| crystal | symmetry | system | theory | ρ × λ parallel to the c axis [10⁻¹⁶ Ω m²] |
|---|---|---|---|---|
| CuPtTi | P4/nmm, no. 129 | on the lattice of TiPtAu | DFT-r2SCAN | 25.49 |
| AlTaTi | P6_3/mmc, no. 194 | - | DFT-r2SCAN | 19.16 |
| Al3AuLa | I4mm, no. 107 | - | DFT-r2SCAN | 23.30 |
| Ag2SrP2 | I4/mmm, no. 139 | - | DFT-PBEsol | 11.15 |
| BaZnGa2Al | I-4m2 | - | DFT-r2SCAN | 21.58 |
| KGeO3 | P4mm, no. 99 | - | DFT-PBEsol | 121.4 |
| Pt3P2 | P-4m2, no. 115 | - | DFT-r2SCAN | 12.33 |
| SnYLa2N | P4/mmm, no. 123 | - | DFT-r2SCAN | 14.01 |
| TaCu3Zn2 | P4/mmm | - | DFT-r2SCAN | 18.39 |
| AlZn3La | I4mm, no. 107 | - | DFT-r2SCAN | 12.85 |